First-principles data

Crystal & Space group & Case & Theory & Remark & Result \\
\hline
Si5GeC2Sn2 & Imm2 & - & r2SCAN & doubtful: it includes the strain energy of another functional's geometry & formation energy 0.51 eV per atom \\
RbKV$_{2}$H$_{6}$ & P$\bar{6}$m2, No. 187 & - & r2SCANh & - & largest atom-resolved magnetic moment 1.77 μB; saturation magnetic polarisation J$_{s}$ 0.00 T; energy of the lowest non-ferromagnetic order relative to the ferromagnetic state -279 meV per magnetic atom \\
BAsO$_{3}$ & Pbcm, No. 57 & - & a learned potential, which relaxed it where DFT didn't & - & average atomic volume at the MLIP-relaxed geometry 12.29 A^3/atom; E$_{form}$ (relaxed and evaluated with an ML potential) -1.959 eV per atom; energy above hull (E$_{hull}$) from relaxation with only a machine learning interatomic potential 75 meV per atom \\
TiSiO$_{4}$ & I$\bar{4}$, No. 82 & - & r2SCAN & - & density ρ 1.95 g cm⁻³; E$_{hull}$ (compound itself excluded from the hull) 85 meV per atom; cohesive energy per atom 6.54 eV per atom \\
Cu$_{2}$RhAg & P3m1, No. 156 & - & PET-OMat-S (machine-learned potential) & - & formation energy 0.13 eV per atom \\
rock salt TiC & Fm$\bar{3}$m, No. 225 & - & PBEsol & - & electronic DOS in a window of about ±0.2 eV centered on the Fermi energy 0.150 states/eV per atom; Drude plasma energy ħω_p averaged over directions 3.567 eV; direction-averaged resistivity scaling figure of merit (ρ$_{0λ}$) 23.99 10⁻¹⁶ Ω m²; mean Fermi velocity ⟨v$_{F}$⟩ 5.667 10⁵ m/s \\
Ti$_{2}$WRu$_{3}$ & P4/mmm, No. 123 & - & PBEsol & - & density ρ 11.32 g cm⁻³; average nearest-neighbor distance ⟨d$_{NN}$⟩ 2.622 Å; lattice constant a 2.990 Å; lattice parameter c 9.560 Å; ⟨d⟩ from the W site to its 14 NNs 2.877 Å \\
KIO$_{2}$F$_{2}$ & Pca2$_{1}$, No. 29 & - & HSE06 & - & calculated band gap 4.85 eV \\
SrPd$_{2}$Ga$_{2}$ & I4/mmm, No. 139 & compare: mixture & LDA against the same mixture & - & formation energy with respect to competing phases (LDA) 38 meV per atom \\
B2NP & P3m1 & +1.5% biaxial strain in the (0001) plane, other dimensions held & PBEsol & - & orientationally averaged effective hole mass (harmonic average) 0.328 m₀; strain energy E$_{s}$ 6.424 meV per atom; average of the two in-plane principal stresses (tension taken as positive) 7.885 GPa \\
LiCrSe$_{2}$ & Fd$\bar{3}$m, No. 227 & - & r2SCAN & - & conduction band edge spin splitting 0.47 eV \\
Hf2Pb & P4/nmm & - & r2SCAN+rVV10 & - & density ρ 12.70 g cm⁻³; cohesive energy per atom 5.46 eV per atom; DOS at the Fermi level 0.81 per eV per atom \\
KBeP & P6$_{3}$/mmc, No. 194 & - & DD-RSH-CAM & - & calculated energy by which the lowest direct gap exceeds the band gap with the DD-RSH-CAM functional 0.08 eV \\
LiCaAlAs2 & P3m1 & - & r2SCAN & - & net magnetic moment μ 0.00 Bohr magnetons per atom \\
Cs$_{4}$Au$_{3}$NH$_{2}$ & Amm2, No. 38 & - & r2SCAN+rVV10 & - & formation energy -0.35 eV per atom \\
Mg6SiSb2Te & P-4m2 & - & PBE & - & net magnetic moment μ 0.00 Bohr magnetons per atom \\